First-principles data

[r²SCAN+D4] Cl3F in #36: volume of the conventional unit cell (16 atoms) = 380.6 Å³, volume per atom = 23.79 Å³
[DFT-LDA] InB3P2As2 in #156: volume of the conventional unit cell (8 atoms) = 121.2 Å³
[r²SCAN] HfIr in #63: volume of the conventional unit cell (8 atoms) = 142.1 Å³, volume per atom = 17.76 Å³
[HSE12s] HfZrCoNi in #38: volume of the conventional unit cell (8 atoms) = 127.7 Å³
[r²SCAN] Ca2MnIrSi2 in #11: volume of the conventional unit cell = 232.4 Å³, number of atoms in the cell = 12, volume per atom = 19.37 Å³
[LAK] MoAl5 in #182: volume of the conventional unit cell = 183.0 Å³, number of atoms in the cell = 12
[MACE-MPA-0 (machine-learned potential)] LaAu2ZnSn in #129 (remark: doubtful: it relaxed to a cell whose proportions differ from the given one's by over 8%): volume of the conventional unit cell = 230.0 Å³, number of formula units Z = 2
[GFN1-xTB (tight binding)] WMoSeS3 in #156: volume of the conventional unit cell = 106.4 Å³, number of formula units Z = 1